CoB (space group P6$_3$/mmc) (at the lattice parameters of PtB) was studied in DFT-HSE06, where its total magnetic moment per atom equals 1.0 μB per atom. Within DFT-r2SCAN, VAsTe (space group Immm) is found to have a total magnetic moment per atom of 0.0 μB per atom. Within DFT-r2SCAN, Ti2Co2IrPtZn2 (space group P-4m2) is found to have a total magnetic moment per atom of 0.0 μB per atom. LiHfAl6 (space group P4/mmm) was studied in DFT-r2SCAN, where its total magnetic moment per atom equals 0.0 μB per atom. Within r²SCAN+U, tantalite (FeTa$_2$O$_6$) is found to have a total magnetic moment per atom of 0.4 μB per atom. K3BiOs2O9 (space group P-3m1) was studied in DFT-r2SCAN, where its total magnetic moment per atom equals 0.0 μB per atom. Within r²SCAN+U, Cu$_7$Co$_{17}$O$_{32}$ (space group P$\bar{4}$m2) is found to have a total magnetic moment per atom of 0.0 μB per atom. Within vdW-DF-C09, Sr$_3$MgFe$_2$O$_9$ (space group P$\bar{3}$m1) (-4.5% isotropic strain within the (0001) plane) is found to have a total magnetic moment per atom of 0.0 μB per atom. Within DFT-r2SCAN, LaMnGa3 (space group I-4m2) is found to have a total magnetic moment per atom of 0.8 μB per atom. CuPtS$_2$ (space group P2/m) was studied in r²SCAN+rVV10, where its total magnetic moment per atom equals 0.0 μB per atom. Within DFT-PBEsol, SrCaFeGeO$_6$ (space group P4$_2$/mmc) is found to have a total magnetic moment per atom of 0.4 μB per atom. GdCd4O(BO3)3 (space group Cm) was studied in DFT-PBEsol, where its total magnetic moment per atom equals 0.4 μB per atom. TlRhUSe$_3$ (space group Cmcm) was studied in r²SCAN+rVV10, where its total magnetic moment per atom equals 0.0 μB per atom. Within DFT-r2SCAN, V$_5$Ru$_4$Co (space group P4/mmm) is found to have a total magnetic moment per atom of 0.5 μB per atom. Cu2FeAlO5 (space group Pna21) was studied in r²SCAN+U, where its total magnetic moment per atom equals 0.3 μB per atom. Within r²SCANh, FeGe(OH)$_6$ (space group P1) is found to have a total magnetic moment per atom of 0.1 μB per atom. Within DFT-r2SCAN, La$_8$CoCu$_2$ (space group C2/m) is found to have a total magnetic moment per atom of 0.0 μB per atom. Within r²SCAN+rVV10, NiPd3Cu3H3 (space group I4mm) is found to have a total magnetic moment per atom of 0.0 μB per atom. Within vdW-DF2, CoZr4N5 (space group I4/m) (spins ferromagnetic) is found to have a total magnetic moment per atom of 0.2 μB per atom. Within DFT-r2SCAN, Ba2BiH (space group P4/nmm) is found to have a total magnetic moment per atom of 0.0 μB per atom. Within DFT-r2SCAN, Ce2(CN2)NCl (space group Cmmm) is found to have a total magnetic moment per atom of 0.3 μB per atom. Within LAK, Sr2FeTaO6 (space group P4/mmm) (+3% biaxial strain in the (001) plane) is found to have a total magnetic moment per atom of 0.5 μB per atom. Within DFT-r2SCAN, NbCrGe (space group P$\bar{6}$2m) is found to have a total magnetic moment per atom of 0.8 μB per atom. Ti$_3$CrCN (space group Amm2) (ferromagnetic alignment) was studied in DFT-HSE06, where its total magnetic moment per atom equals 0.2 μB per atom.